DFT results

Task: estimate the an independent-particle absorption spectrum (r²SCAN+rVV10, shifted to HSE06's gap) result for Ca$_{2}$I$_{3}$Sn (P3m1) (gap: HSE06, wavelength: 589, thickness: 500).
Answer: computed absorption onset relative to the band gap 0.42 eV, real refractive index (589 nm) 2.98 and birefringence at 589 nm 0.616

Q: What does an independent-particle absorption spectrum (r²SCAN+rVV10, shifted to HSE06's gap) give for indium monosulfide (P$\bar{3}$m1)?
A: The computed absorption onset relative to the band gap is 0.08 eV, the birefringence at 589 nm is 0.219 and the real refractive index (589 nm) is 2.78.